DFT results

compound; symmetry; theory; remark; result
Ba₅As₂OS; Cmc2₁; HSE06 + spin-orbit coupling; -; "n_i(600 K) 6.1e+14 cm⁻³; n_i(900 K) 4.8e+16 cm⁻³"
Ag2CdSiS4; I-42m; r2SCAN + spin-orbit coupling; -; n_i(900 K) 1.1e+16 cm⁻³
Pd3PtS4; P42/m; r2SCAN + spin-orbit coupling; The undoped crystal's own electrons and holes change the coefficient by 10 μV/K or more up to 10¹⁹ per cm³ at 300 K, up to 10²⁰ at 600 K and up to 10²⁰ at 900 K, and the second set's often at heavier doping and lower temperature too. Those values, of which some even have their sign reversed, hang on the gap, and on giving electrons and holes the same relaxation time. r2SCAN usually makes a gap too narrow. HSE06 gives these bands a gap of 0.76 eV; "n_i(300 K) 6.5e+18 cm⁻³; n_i(600 K) 3.8e+19 cm⁻³; n_i(900 K) 9.4e+19 cm⁻³"
Tl₂ZrS₃; P2₁/m; r2SCAN + spin-orbit coupling; The undoped crystal's own electrons and holes change the coefficient by 10 μV/K or more up to 10¹⁸ per cm³ at 900 K, and the second set's often at heavier doping and lower temperature too. Those values hang on the gap, and on giving electrons and holes the same relaxation time. r2SCAN usually makes a gap too narrow. HSE06 gives these bands a gap of 1.31 eV; "n_i(600 K) 5.2e+15 cm⁻³; n_i(900 K) 2.6e+17 cm⁻³"